Simulation summary

Formula; Symmetry; Theory; Spectral reflectance R(λ) at 450 nm [%]; Spectral reflectance R(λ) at 550 nm [%]; Spectral reflectance R(λ) at 633 nm [%]; Spectral reflectance R(λ) at 650 nm [%]
Mg4Zn3; I4/mmm; r²SCAN; 88; 86; 87; 86
La2Zn7Al; P-4m2; r²SCAN; 57; 54; 55; 55
HfNiGe2; P4/nmm; r²SCAN; 49; 56; 58; 59
Cs2Au3Tl; Pmma; r²SCAN; 46; 47; 47; 47
PtGaSb; F-43m; r²SCAN; 56; 50; 44; 43
Mg2ZrIn; P4/mmm; r²SCAN; 46; 50; 52; 52
La2PdPtSn4; Pm; r²SCAN; 48; 50; 51; 51
TmRuSi; Pnma; r²SCAN; 44; 46; 49; 50
Ru3Ir5; I-4m2; r²SCAN; 74; 74; 75; 75
Er2NiAs2; P6_3/mmc; r²SCAN; 39; 41; 40; 39
TaRuRhGe; I-4m2; r²SCAN; 54; 54; 53; 54
FeSi2; C2/m; r²SCAN; 48; 48; 47; 47
La2SnSe; Cmcm; r²SCAN+rVV10; 37; 35; 39; 39
Ta2Pd9Cu; P4/mmm; r²SCAN; 61; 62; 62; 62
ZrRh5Si; P4/mmm; r²SCAN; 55; 50; 55; 56
ScNiSn; P-62m; r²SCAN; 49; 50; 53; 53
Sc4RhGa2Al; R-3m; r²SCAN; 45; 49; 50; 50
CaAg4In; F-43m; r²SCAN; 68; 75; 73; 73
Zr4Ni3Pt; Pmm2; r²SCAN; 50; 53; 54; 55
Sc5Sb4As; I4/mmm; r²SCAN; 44; 44; 44; 44
Ti2CoRh; P4/mmm; r²SCAN; 51; 44; 46; 47
BaPd2SnSb; P2_1/m; r²SCAN; 25; 56; 64; 64
Cu2NiSi; P4/mmm; r²SCAN; 51; 52; 58; 57
CaRu2P2; I4/mmm; r²SCAN; 45; 45; 44; 43
Hf4C2SbP; P-6m2; r²SCAN; 45; 51; 55; 55
BaZnGa; P-1; r²SCAN; 45; 46; 48; 48
CuAl; Pmmn; r²SCAN; 70; 68; 67; 67
NiRh2Al3; P4/mmm; r²SCAN; 41; 45; 50; 51
Sc2Ga3Al; Fmmm; r²SCAN; 55; 51; 55; 55
La3Cu8Ga3; C2/m; r²SCAN; 52; 57; 57; 58
ScNiRhAu; Pmmm; r²SCAN; 62; 61; 60; 59
YHf2Ga4; I4/mmm; r²SCAN; 50; 47; 44; 46